First-principles data

Formula; Space group; Functional; Result
WY6O12; #148; derived from first-order quasi-harmonic phonons in HSE06 (with r2SCAN's k-mesh correction); thermoelastic relaxation strength at 300 K (HSE06) 13.18 parts per thousand
YHf2Ga9; P4/mmm; DFT-r2SCAN; "avg. Bader vol. (Y) 14.8 Å3; avg. Bader vol. (Hf) 15.1 Å3; avg. Bader vol. (Ga) 18.4 Å3"
Sc2Mo; P4/nmm; DFT-PBEsol; cell volume per atom 20.4 Å3/atom
C12H8AgF3N2O4S; P-1; r2SCAN+SOC; r2SCAN+SOC band gap 2.04 eV